Ru6SnTi5 (Immm, orthorhombic) / r²SCAN / electric field gradient V_zz at Sn: -2.26 ×10²¹ V/m² / EFG asymmetry (Sn): 0.67
N4NiZr6 (Cmcm, orthorhombic) / r²SCAN / electric field gradient V_zz at Ni: 5.69 ×10²¹ V/m² / EFG asymmetry (Ni): 0.58 / Ni quadrupolar coupling magnitude: 22.3 MHz / highest zero-field quadrupole resonance frequency of the Ni nuclei: 11.8 MHz
MgTiPd6 (P4/mmm) / r²SCAN / electric field gradient V_zz at Mg: 0.23 ×10²¹ V/m² / EFG asymmetry (Mg): 0.00 / Mg quadrupolar coupling magnitude: 1.09 MHz / highest zero-field quadrupole resonance frequency of the Mg nuclei: 0.326 MHz / electric field gradient V_zz at Ti: -0.42 ×10²¹ V/m² / EFG asymmetry (Ti): 0.00
Cl8In2RbTa (P2/m, monoclinic) / r2SCAN+rVV10 / electric field gradient V_zz at Rb: -2.79 ×10²¹ V/m² / EFG asymmetry (Rb): 0.73 / Rb quadrupolar coupling magnitude: 9.01 MHz / highest zero-field quadrupole resonance frequency of the Rb nuclei: 4.89 MHz / electric field gradient V_zz at In: 9.11 ×10²¹ V/m² / EFG asymmetry (In): 0.87
AlGa2Sc2 (P4/mbm, tetragonal) / r²SCAN / electric field gradient V_zz at Sc: -2.51 ×10²¹ V/m² / EFG asymmetry (Sc): 0.68 / Sc quadrupolar coupling magnitude: 13.4 MHz / highest zero-field quadrupole resonance frequency of the Sc nuclei: 2.73 MHz / electric field gradient V_zz at Ga: -6.69 ×10²¹ V/m² / EFG asymmetry (Ga): 0.56
CaN6 (Fddd, orthorhombic) / r²SCAN / electric field gradient V_zz at Ca: -1.51 ×10²¹ V/m² / EFG asymmetry (Ca): 0.43 / Ca quadrupolar coupling magnitude: 1.49 MHz / highest zero-field quadrupole resonance frequency of the Ca nuclei: 0.313 MHz
RbGeH (P21/m) / r2SCAN+rVV10 / electric field gradient V_zz at Rb: 2.40 ×10²¹ V/m² / EFG asymmetry (Rb): 0.81 / Rb quadrupolar coupling magnitude: 7.75 MHz / highest zero-field quadrupole resonance frequency of the Rb nuclei: 4.28 MHz / electric field gradient V_zz at Ge: -8.18 ×10²¹ V/m² / EFG asymmetry (Ge): 0.27
YMnCuGe2 (I-4m2) / r²SCAN / electric field gradient V_zz at Y: 0.31 ×10²¹ V/m² / EFG asymmetry (Y): 0.00 / electric field gradient V_zz at Mn: -1.86 ×10²¹ V/m² / EFG asymmetry (Mn): 0.00 / Mn quadrupolar coupling magnitude: 14.9 MHz / highest zero-field quadrupole resonance frequency of the Mn nuclei: 4.46 MHz
AlHO5S (C2/c, monoclinic) / r²SCAN / electric field gradient V_zz at Al: -3.04 ×10²¹ V/m² / EFG asymmetry (Al): 0.26 / Al quadrupolar coupling magnitude: 10.8 MHz / highest zero-field quadrupole resonance frequency of the Al nuclei: 3.19 MHz / electric field gradient V_zz at H: 4.14 ×10²¹ V/m² / EFG asymmetry (H): 0.12
CaCoGa3 (C2/m, monoclinic) / r²SCAN / electric field gradient V_zz at Ca: -1.63 ×10²¹ V/m² / EFG asymmetry (Ca): 0.85 / Ca quadrupolar coupling magnitude: 1.61 MHz / highest zero-field quadrupole resonance frequency of the Ca nuclei: 0.317 MHz / electric field gradient V_zz at Co: 1.39 ×10²¹ V/m² / EFG asymmetry (Co): 0.48
CrH8Mg3 (P2_12_12_1, orthorhombic) / r²SCAN / electric field gradient V_zz at Cr: -8.31 ×10²¹ V/m² / EFG asymmetry (Cr): 0.38 / Cr quadrupolar coupling magnitude: 30.1 MHz / highest zero-field quadrupole resonance frequency of the Cr nuclei: 15.4 MHz
Ag2Cl8SrZr (P-1, triclinic) / r2SCAN+rVV10 / electric field gradient V_zz at Ag: -7.69 ×10²¹ V/m² / EFG asymmetry (Ag): 0.56 / electric field gradient V_zz at Sr: 6.65 ×10²¹ V/m² / EFG asymmetry (Sr): 0.86 / Sr quadrupolar coupling magnitude: 49.0 MHz / highest zero-field quadrupole resonance frequency of the Sr nuclei: 7.65 MHz
TaSnSb (Fddd) / r²SCAN / electric field gradient V_zz at Ta: -24.5 ×10²¹ V/m² / EFG asymmetry (Ta): 0.49 / Ta quadrupolar coupling magnitude: 1882 MHz / highest zero-field quadrupole resonance frequency of the Ta nuclei: 393 MHz / electric field gradient V_zz at Sn: -24.1 ×10²¹ V/m² / EFG asymmetry (Sn): 0.38
YAg3Zn8 (P3m1) / r²SCAN / electric field gradient V_zz at Y: -2.90 ×10²¹ V/m² / EFG asymmetry (Y): 0.00
SrCaN (C2/m) / r2SCAN+rVV10 / electric field gradient V_zz at Sr: 2.36 ×10²¹ V/m² / EFG asymmetry (Sr): 0.65 / Sr quadrupolar coupling magnitude: 17.4 MHz / highest zero-field quadrupole resonance frequency of the Sr nuclei: 2.79 MHz / electric field gradient V_zz at Ca: 1.58 ×10²¹ V/m² / EFG asymmetry (Ca): 0.64
CrO4Sb (Cmmm, orthorhombic) / r2SCAN+U / electric field gradient V_zz at Cr: -1.80 ×10²¹ V/m² / EFG asymmetry (Cr): 0.10 / Cr quadrupolar coupling magnitude: 6.51 MHz / highest zero-field quadrupole resonance frequency of the Cr nuclei: 3.26 MHz / electric field gradient V_zz at Sb: -11.0 ×10²¹ V/m² / EFG asymmetry (Sb): 0.91